* AlₓGa₁₋ₓN (x = 0.8125)/AlₓGa₁₋ₓN (x = 0.375) heterojunction on AlN(0001): HSE06 + spin-orbit coupling electron barrier from the first layer into the second -0.624 eV, computed first layer's gap 5.180 eV, computed second layer's gap 4.133 eV
* NaPt₄CdSi₂ in I4/mmm: DFT-r2SCAN volume 16.8 Å³/atom
* Ca₃AgHf₃F₂₀ in P6₃/m, gap: HSE06, wavelength: 589, thickness: 500: r2SCAN with independent particles and HSE06's gap spread of the onset of absorption between polarisations 0.31 eV, absorption coefficient at 589 nm 0.00 per μm, limiting solar efficiency of a film 500 nm thick 6.2 %, electronic permittivity by independent particles 2.53
* Ni₂SiO₄ spinel(100) surface: r2SCAN+U surface ionization energy 6.82 eV
* Co3TeO8 in R-3m: r2SCAN+U+rVV10 reflectance (450 nm) 23 %, reflectance (550 nm) 18 %, reflectance (633 nm) 18 %, reflectance (650 nm) 17 %
* Sr₂ZnTeO₆ in C2/m: DFT-r2SCAN highest mode slope 6.8 cm-1/GPa, highest mode Gruneisen parameter 1.30, least Gruneisen parameter of modes from 50 cm-1 0.2, bulk modulus 141 GPa
* SrTiIrO₆ in P312: r2SCAN and HSE06 electronic permittivity 5.26, ionic permittivity 21.1, refractive index 2.29, birefringence 0.626, reflectance below the gap 0.154, electronic polarisability 17.3 Å³ per formula unit
* P-4m2 AlGaAs2(100) [zincblende (110)] on I-42d AgInS2(110): r2SCAN+rVV10 with HSE06 band edges valence offset (film less substrate) 0.791 eV, conduction offset (film less substrate) 1.09 eV
* ScAlO₃ in R3̄: DFT-r2SCAN field gradient Vzz (Sc) 1.93 ×10²¹ V/m², field gradient's asymmetry (Sc) 0.00, quadrupole coupling size (Sc) 10.3 MHz, highest NQR line (Sc) 2.20 MHz, field gradient Vzz (Al) 0.50 ×10²¹ V/m², field gradient's asymmetry (Al) 0.00
* substitutional Ga at the SiO₂/Si(111) interface, Si site, abrupt interface model, incorporated dose: 1.95x10^14 at/cm2: DFT-r2SCAN (remark: a nearly equal site gives another shift; energies inside the insulator are largely the cost of charging the slab; an idealized interface; this method failed its lab check) energy relative to the main interface site (as an interstitial, in the interior of SiO2) 2.12 eV
* V₂MoRh in P4/mmm: DFT-r2SCAN states at the Fermi level 0.91 per eV per atom
* Fe₂GeO₅ in P1̄: DFT-HSE06 computed least direct gap 3.25 eV
* beta-RbSiH₃: r2SCAN shifted to the HSE06 gap onset of direct absorption at 1 per μm 3.08 eV, computed onset above band gap 0.26 eV, onset of direct absorption at 10 per μm 3.15 eV, direct absorption at 589 nm 0.00 per μm, efficiency of an ideal solar cell 0.5 μm thick by direct absorption 3.3 %
* TiSe in P6̄m2: DFT-r2SCAN bulk modulus 124 GPa
* GaSiP3 in Pnma: DFT-r2SCAN interband ε2 (0.5 eV) 0.02, interband ε2 (0.75 eV) 0.01, interband ε2 (1 eV) 0.30, interband ε2 (1.25 eV) 1.3, interband ε2 (1.5 eV) 3.9, interband ε2 (2 eV) 7.7
* NaLa(CO₃)₂ in Pmc2₁: DFT-r2SCAN rms displacement along one axis at 0 K (Na) 0.067 Å, rms displacement along one axis at 0 K (La) 0.033 Å, rms displacement along one axis at 0 K (C) 0.052 Å, rms displacement along one axis at 0 K (O) 0.064 Å